Task: estimate the DFT-PBE result for CuSi$_2$Zr [No. 129].
Answer: net magnetic moment 0.00 μB per formula unit